| crystal | symmetry | theory | remark | net spin moment [Bohr magnetons per atom] |
|---|---|---|---|---|
| RhW23N48 | C222 | r2SCAN meta-GGA | the magnetic order is undecided | 0.01 |
| monoclinic MnSiB | P21/m | r2SCAN meta-GGA | - | 0.00 |
| cubic LaMgNi4 | F-43m | r2SCAN meta-GGA | - | 0.12 |
| orthorhombic Sc2ZrPt | Cmcm | r2SCAN meta-GGA | - | 0.12 |
| tetragonal NiPd2Pt | P4/mmm | r2SCAN meta-GGA | - | 0.47 |
| monoclinic MgCo2Si4O10F2 | C2/m | r²SCAN+U+rVV10 | the magnetic order is undecided | 0.32 |
| La5Pd2Au | I4/mcm | r2SCAN meta-GGA | - | 0.18 |
| Co4Mn5O10 | Cc | r²SCAN+U | - | 0.11 |